We ran r²SCAN+rVV10 on NbOF3 in P-421m and found that its Nb 4d electron count per atom (filled states) is 2.3, its occupied Nb 4d band centre relative to the VBM is -3.45 eV, its O 2p electron count per atom (filled states) is 4.7, its occupied O 2p band centre relative to the VBM is -1.10 eV, its F 2p electron count per atom (filled states) is 5.5 and its occupied F 2p band centre relative to the VBM is -2.73 eV.
We ran r2SCAN meta-GGA on ScZr9In2 in P4/mmm, No. 123 and found that its In 5p electron count per atom (filled states) is 2.5 and its In 5p-band center vs. E_F (occupied states) is -2.30 eV.
When C8H20N4P2S2 in P2_1/c, No. 14 is calculated with r²SCAN+rVV10, the C 2p electron count per atom (filled states) is 3.2, the occupied C 2p band centre relative to the VBM is -5.35 eV, the H 1s electron count per atom (filled states) is 0.6, the occupied H 1s band centre relative to the VBM is -5.48 eV, the P 3p electron count per atom (filled states) is 1.7 and the occupied P 3p band centre relative to the VBM is -5.28 eV.
We ran r2SCAN meta-GGA on Sr3V2H2O5 in Immm, No. 71 and found that its V 3d electron count per atom (filled states) is 3.4, its occupied V 3d band centre relative to the VBM is -2.43 eV, its O 2p electron count per atom (filled states) is 5.2, its occupied O 2p band centre relative to the VBM is -3.94 eV, its H 1s electron count per atom (filled states) is 1.4 and its occupied H 1s band centre relative to the VBM is -4.90 eV.
When InCr(BF4)2 in C2/m, No. 12 is calculated with r²SCAN+U, the B 2p electron count per atom (filled states) is 0.8, the B 2p-band center vs. E_F (occupied states) is -9.62 eV, the F 2p electron count per atom (filled states) is 5.5 and the F 2p-band center vs. E_F (occupied states) is -7.35 eV.
We ran r2SCAN meta-GGA on GdRu2SiP in I4mm and found that its Gd 5d electron count per atom (filled states) is 2.1, its Gd 5d-band center vs. E_F (occupied states) is -3.05 eV, its Gd 4f electron count per atom (filled states) is 7.1, its Gd 4f-band center vs. E_F (occupied states) is -5.21 eV, its Ru 4d electron count per atom (filled states) is 7.4 and its Ru 4d-band center vs. E_F (occupied states) is -2.83 eV.
We ran r²SCAN+rVV10 on Ba3Ce2ZrAs6 in C2/m, No. 12 and found that its Ba 5p electron count per atom (filled states) is 6.0, its occupied Ba 5p band centre relative to the VBM is -12.91 eV, its Ce 5d electron count per atom (filled states) is 2.2, its Ce 4f electron count per atom (filled states) is 1.0, its occupied Ce 4f band centre relative to the VBM is -0.56 eV and its Zr 4d electron count per atom (filled states) is 2.7.
When Ba2Ni3Ge2 in Pmma, No. 51 is calculated with r2SCAN meta-GGA, the Ba 5p electron count per atom (filled states) is 5.9, the Ba 5p-band center vs. E_F (occupied states) is -13.99 eV, the Ni 3d electron count per atom (filled states) is 8.9, the Ni 3d-band center vs. E_F (occupied states) is -1.79 eV, the Ge 4s electron count per atom (filled states) is 1.6 and the Ge 4s-band center vs. E_F (occupied states) is -8.85 eV.